Computed values

r²SCAN run on Ca4P2O (I4/mmm) finished: energy separation between the two highest valence bands = 0.00 eV
r²SCAN+rVV10 run on cesium strontium aluminum selenide CsSrAlSe3 (Cmcm) finished: energy separation between the two highest valence bands = 0.00 eV
r²SCAN run on scandium vanadate (P2/c) finished: energy separation between the two highest valence bands = 0.11 eV
r²SCAN+rVV10 run on Na3Y2BiSe6 (C2/m) finished: energy separation between the two highest valence bands = 0.10 eV